Calculated properties

Within r²SCAN+rVV10, the (010) surface of LiSbO2 (space group C2/c) is found to have a surface electron affinity (semilocal DFT) of 2.94 eV and a semilocal ionisation potential IP = E_vac − E_V of 5.24 eV. Within r²SCAN+rVV10, the (100) surface of Ag2CdSiTe2Se2 (space group C2) is found to have a surface electron affinity (semilocal DFT) of 4.16 eV and a semilocal ionisation potential IP = E_vac − E_V of 4.97 eV. The (100) surface of Cs3AuI2 (space group Amm2) was studied in r²SCAN+rVV10 (remark: about 3.1 eV more on a face of like energy; a learned potential puts a cut that couldn't be used 0.07 J/m² lower), where its surface electron affinity (semilocal DFT) equals 0.48 eV and its semilocal ionisation potential IP = E_vac − E_V equals 3.14 eV. A (111)-oriented surface of MgMo2O4 (space group Fd-3m) was studied in r²SCAN+U+rVV10 (remark: about 1.5 eV more on a face of like energy), where its surface electron affinity (semilocal DFT) equals 0.50 eV and its semilocal ionisation potential IP = E_vac − E_V equals 3.66 eV. A (0001)-oriented surface of Tl2ZrBr6 (space group R-3) was studied in r²SCAN+rVV10, where its surface electron affinity (semilocal DFT) equals 4.05 eV and its semilocal ionisation potential IP = E_vac − E_V equals 6.93 eV. The (001) surface of PbLaCuS3 (space group Pnma) was studied in r²SCAN+rVV10 (remark: from the mean of two faces 0.3 eV apart), where its surface electron affinity (semilocal DFT) equals 3.41 eV and its semilocal ionisation potential IP = E_vac − E_V equals 5.12 eV. A (10-10)-oriented surface of SrGe4O9 (space group P321) was studied in r2SCAN meta-GGA (remark: a learned potential puts a cut that couldn't be used 0.25 J/m² lower), where its surface electron affinity (semilocal DFT) equals 4.27 eV and its semilocal ionisation potential IP = E_vac − E_V equals 8.33 eV.